Calculated properties

We ran r2SCAN+rVV10 on As–Sb–Te–Se glass (28 at.% As, 6 at.% Sb, 52 at.% Te and 14 at.% Se) (remark: a learned potential made the glass) and found that its vibrational entropy at 300 K is 5.70 k_B per atom and its ZPVE is 20.4 meV atom⁻¹.
We ran r2SCAN+rVV10 on aluminum germanium zirconium oxide glass (Ge/(Al+Ge+Zr) = 0.2, Zr/(Al+Ge+Zr) = 0.05) (remark: a learned potential made the glass) and found that its vibrational entropy at 300 K is 1.73 k_B per atom and its ZPVE is 87.3 meV atom⁻¹.
When amorphous Co66B28W6 is calculated with DFT (r2SCAN) (remark: a learned potential made the glass), the vibrational entropy at 300 K is 2.83 k_B per atom and the ZPVE is 53.5 meV atom⁻¹.
We ran r2SCAN+rVV10 on hafnium silicon oxide glass (Hf0.53Si0.47O2) (remark: a learned potential made the glass) and found that its vibrational entropy at 300 K is 2.10 k_B per atom and its ZPVE is 84.7 meV atom⁻¹.
We ran r2SCAN+rVV10 on As–Sb–Se glass (33 at.% As, 26 at.% Sb and 41 at.% Se) (remark: a learned potential made the glass) and found that its vibrational entropy at 300 K is 5.16 k_B per atom and its ZPVE is 24.0 meV atom⁻¹.
We ran r2SCAN+rVV10 on amorphous Si57Al38B5 oxide (remark: a learned potential made the glass) and found that its vibrational entropy at 300 K is 1.72 k_B per atom and its ZPVE is 101 meV atom⁻¹.
We ran r2SCAN+rVV10 on aluminum titanium oxide glass (Ti/(Al+Ti) = 0.25) (remark: a learned potential made the glass) and found that its vibrational entropy at 300 K is 1.66 k_B per atom and its ZPVE is 86.9 meV atom⁻¹.
When Ge–Te glass (49 at.% Ge and 51 at.% Te) is calculated with r2SCAN+rVV10 (remark: a learned potential made the glass), the vibrational entropy at 300 K is 5.46 k_B per atom and the ZPVE is 21.0 meV atom⁻¹.